r2SCAN with HSE06 band edges gives Gd(Ta) in B-Ta₂O₅ (remark: further charges may be stable) a relaxation energy (electron capture at charge -1) of 1.37 eV, a mean phonon energy (electron capture at charge -1) of 53 meV, a lower bound on the Huang Rhys factor (electron capture at charge -1) of 25.7, a classical barrier to nonradiative capture (electron capture at charge -1) of 0.84 eV and an emission peak if radiative (electron capture at charge -1) of 2.15 eV.

r2SCAN with HSE06 band edges predicts that Oᵢ in Ag₄SiO₄ (P4₂/n, tetragonal) has a relaxation energy (electron capture at charge +1) of 0.29 eV, a mean phonon energy (electron capture at charge +1) of 51 meV and an emission width at 300 K (electron capture at charge +1) of 0.33 eV.

r2SCAN with HSE06 band edges predicts that interstitial Se in CuBSe2 (Pna21) has a relaxation energy (hole capture at charge -2) of 0.13 eV and a mean phonon energy (hole capture at charge -2) of 32 meV.